Simulation summary

compound	symmetry	method	linear specific heat coefficient γ [mJ/(mol K²)]
L12 TiCo3	Pm-3m	PBEsol+DMFT	24.784
GeNi<sub>3</sub>Si<sub>2</sub>	P4mm	PBEsol+DMFT	8.814
Pd9NiSn2	P4/mmm	PBEsol+DMFT	28.55
ScAl<sub>3</sub>Ir<sub>2</sub>CoNi	Cm	PBEsol+DMFT	9.560